DFT results

rhombohedral TlAgGa2Cl8 (R-3, #148)
functional: r²SCAN+rVV10
electrons per atom (filled shells, Tl 6s): 2.0
band centre from the valence band top (filled shells, Tl 6s): -3.39 eV
electrons per atom (filled shells, Tl 6p): 0.6
electrons per atom (filled shells, Ag 4d): 9.9
band centre from the valence band top (filled shells, Ag 4d): -1.33 eV
electrons per atom (filled shells, Ga 4s): 0.9

FrPH2 (Pmmn)
functional: r²SCAN+rVV10
electrons per atom (filled shells, P 3p): 4.0
band centre from the valence band top (filled shells, P 3p): -2.24 eV
electrons per atom (filled shells, H 1s): 1.0
band centre from the valence band top (filled shells, H 1s): -6.81 eV